| crystal | space group | theory | result |
|---|---|---|---|
| SrS₃ | Aea2 | r2SCAN | conventional cell volume 403.2 Å³; number of formula units Z 4 |
| Ge₂BiSbTe₄Se | Cm | PET-MAD-S 1.6 (machine-learned potential) | conventional cell volume (18 atoms) 572.7 Å³ |
| CuNiF₄ | P2₁/c | r2SCAN | conventional cell volume 123.0 Å³; number of atoms in the cell 12 |
| ZnAl2SeTe3 | P1 | HSE06 | conventional cell volume 205.8 Å³; number of formula units Z 1 |
| Li3Al2GaS6 | C2 | PBEsol+D3 | conventional cell volume 425.3 Å³; number of formula units Z 2 |
| MgInPS | Pmn2₁ | HSE06 | conventional cell volume (Z = 4) 389.4 Å³; volume per atom 24.34 Å³ |
| KO₃Br | P2₁/m | PBEsol | conventional cell volume 184.0 Å³; number of formula units Z 2 |
| Sn₃IrS₈ | C2/m | r²SCAN+rVV10 | conventional cell volume 505.4 Å³; number of atoms in the cell 24 |
| FePdNi₆ | P4/mmm | PBEsol | conventional cell volume 88.46 Å³; number of atoms in the cell 8; volume per atom 11.06 Å³ |
| Y₄InSe₃ | I4/mmm | r²SCAN+rVV10 | conventional cell volume 404.0 Å³; number of formula units Z 2 |
| Sc₂CoAgSn₂ | P3m1 | r²SCAN+rVV10 | conventional cell volume 118.6 Å³; number of formula units Z 1; volume per atom 19.77 Å³ |
| GdMn3V4O12 | Im-3 | r²SCAN+U | conventional cell volume (40 atoms) 412.8 Å³ |